Computed values

## monoclinic In2Al8P5Sb5 [Cm, No. 8]
GGA-PBE results
unit cell volume: 1046 Å³
number of formula units Z: 2

## Sc2Ti4O11 [C2/m]
HSE06 results
cell volume (34 atoms): 398.0 Å³